{"compound": "Fr4ZnAs2", "space_group": "R-3m, #166", "method": "DFT-r2SCAN", "cell volume V (hexagonal axes) [Å³]": 1011, "number of atoms in the cell": 21}
{"compound": "MgYAl4", "space_group": "P-3m1", "method": "DFT-PBEsol", "cell volume V [Å³]": 228.9, "number of formula units Z": 2}
{"compound": "Co8N", "space_group": "Fm-3m", "method": "DFT-PBEsol", "cell volume V [Å³]": 356.6, "number of atoms in the cell": 36}
{"compound": "GaBP2", "space_group": "P3m1, #156", "method": "PET-OMat-S (machine-learned potential)", "cell volume V (4 atoms) [Å³]": 64.05}
{"compound": "ThSnN", "space_group": "P4/nmm, #129", "method": "DFT-r2SCAN", "cell volume V (6 atoms) [Å³]": 139.4}
{"compound": "Ga2AlB2P5", "space_group": "R3m, #160", "method": "DFT-PBE", "cell volume V (hexagonal axes, 30 atoms) [Å³]": 512.4, "volume per atom [Å³]": 17.08}
{"compound": "K2Na2Cu4TeSe3", "space_group": "Cm, #8", "method": "DFT-PBEsol", "cell volume V [Å³]": 542.1, "number of atoms in the cell": 24}
{"compound": "LaH2Br", "space_group": "R-3m", "method": "PET-OMat-S+D3(BJ) (machine-learned potential)", "cell volume V (hexagonal axes) [Å³]": 434.9, "number of formula units Z": 6}
{"compound": "Cu3In2O6", "space_group": "C2/m, #12", "method": "DFT-HSE06", "cell volume V (22 atoms) [Å³]": 267.3}
{"compound": "Cu6InP3", "space_group": "Pmm2, #25", "method": "r2SCAN+rVV10", "cell volume V (Z = 8) [Å³]": 1219, "volume per atom [Å³]": 15.24}
{"compound": "Zr3CN2", "space_group": "I4/mmm, #139", "method": "MACE-MPA-0 (machine-learned potential)", "cell volume V [Å³]": 149.4, "number of atoms in the cell": 12}
{"compound": "BaYNO", "space_group": "Pca21, #29", "method": "DFT-HSE06", "cell volume V [Å³]": 334.4, "number of atoms in the cell": 16}
{"compound": "sodium tetrafluoroantimonate(III) (NaSbF4)", "space_group": "R-3m, #166", "method": "PET-MAD-S 1.6 (machine-learned potential)", "cell volume V (hexagonal axes) [Å³]": 254.4, "number of formula units Z": 3, "volume per atom [Å³]": 14.13}
{"compound": "Cu3AgHg2Si2S8", "space_group": "P1", "method": "PET-OMat-S (machine-learned potential)", "cell volume V (Z = 1) [Å³]": 327.0}
{"compound": "rock-salt muriate of potash", "space_group": "Fm-3m, #225", "method": "DFT (LDA)", "cell volume V (Z = 4) [Å³]": 225.3}
{"compound": "Lu4Si6P3N17", "space_group": "Cm, #8", "method": "DFT-r2SCAN", "cell volume V (Z = 2) [Å³]": 726.6}
{"compound": "ScZrRhPd", "space_group": "F-43m, #216", "method": "DFT-r2SCAN", "cell volume V [Å³]": 283.5, "number of formula units Z": 4, "volume per atom [Å³]": 17.72}
{"compound": "SrSnS2", "space_group": "P21/m, #11", "method": "r2SCAN+D3(BJ)-ATM", "cell volume V (8 atoms) [Å³]": 210.0}
{"compound": "HgZnF4", "space_group": "Cmmm, #65", "method": "DFT-HSE06", "cell volume V (12 atoms) [Å³]": 170.9}
{"compound": "Tl2Se5", "space_group": "C2/m, #12", "method": "DFT-PBEsol", "cell volume V [Å³]": 372.3, "number of formula units Z": 2}
{"compound": "Ti2Nb4N3", "space_group": "Cm, #8", "method": "DFT-r2SCAN", "cell volume V (Z = 2) [Å³]": 234.4, "volume per atom [Å³]": 13.02}
{"compound": "LiZrRuBi", "space_group": "F-43m", "method": "SCAN+rVV10", "cell volume V [Å³]": 273.3, "number of formula units Z": 4}
{"compound": "Hf2CN", "space_group": "P-3m1, #164", "method": "DFT-r2SCAN", "cell volume V (4 atoms) [Å³]": 48.05, "volume per atom [Å³]": 12.01}
{"compound": "Gd2S3-type yttrium(III) oxide", "method": "DFT-r2SCAN", "cell volume V [Å³]": 256.0, "number of atoms in the cell": 20}